First-principles data

Q: What does MACE-MPA-0 (machine-learned potential) give for L12 Pt3Sn (#221) (+0.5% (111) biaxial strain)?
A: The lowest Γ-point phonon frequency excluding acoustic modes (imaginary reported as negative) is 78.84 1/cm.